compound, symmetry, system, method, surface ionisation energy [eV]
Cs2TiClBr5(100), I4mm, 14.9 Å film, DFT-r2SCAN, 6.7
cubic perovskite CsHgF3(100), -, "a half layer of CsF termination above HgF2, from the bulk band edges", DFT-HSE06, 6.3
Si(010), C2/m, "7.7 Å film, hydrogen-capped", DFT-HSE06, 5.8
BiIr3S6, P-31c, (0001) surface, DFT-r2SCAN, 4.1
Li2Sn(OH)6(010), P21/c, "H termination above a half layer of Li2O4H2, H, O and Sn, from the bulk band edges", DFT-HSE06, 7.4
LiSiBO4(100), I-4, -, r²SCAN+rVV10, 7.7
LiCoN(100), Pnma, -, DFT-r2SCAN, 1.8
Fe2TiO5(100), Cmcm, "Fe2TiO5 termination above Fe2TiO5, from the bulk band edges", r²SCAN+U, 6.4